First-principles data

We ran PET-OMat-S (machine-learned potential) on rhombohedral Pb7SSe5Te (R3m) and found that its unit cell volume (hexagonal axes, 42 atoms) is 1274 Å³. We ran r2SCAN on monoclinic Sn3BN5 (P2/m) and found that its unit cell volume is 207.7 Å³ and its number of formula units Z is 2. When monoclinic Al2Ni2TaSc (C2/m) is calculated with r2SCAN, the unit cell volume is 349.4 Å³ and the number of formula units Z is 4. When tetragonal ZnTaMg (P4/nmm) is calculated with HISS+SOC, the unit cell volume is 105.8 Å³ and the number of formula units Z is 2. We ran r2SCAN on triclinic Ni5P4O16 (P-1) and found that its unit cell volume (25 atoms) is 265.0 Å³. We ran PBEsol on rhombohedral Mg2Hg2CdTe5 (R3m) and found that its unit cell volume (hexagonal axes) is 1020 Å³ and its number of atoms in the cell is 30. We ran PBE on orthorhombic CuV2Ge4 (Cmcm) and found that its unit cell volume is 414.4 Å³ and its number of formula units Z is 4. When NbCo6Ti5 (Cmmm) is calculated with r2SCAN, the unit cell volume (24 atoms) is 325.1 Å³ and the volume per atom is 13.55 Å³. We ran r2SCAN on monoclinic WLuCa2O6 (C2/m) and found that its unit cell volume is 255.9 Å³ and its number of formula units Z is 2. We ran PET-OMat-S (machine-learned potential) on tetragonal Cr8Nb3Ta (P-4m2) and found that its unit cell volume is 167.5 Å³ and its number of formula units Z is 1. When tetragonal Al4CuTi (I4/mmm) is calculated with SCAN, the unit cell volume is 220.4 Å³ and the number of formula units Z is 2. When tetragonal TiZnAg2Te4 (I-4) is calculated with HSE06, the unit cell volume is 497.7 Å³ and the number of formula units Z is 2.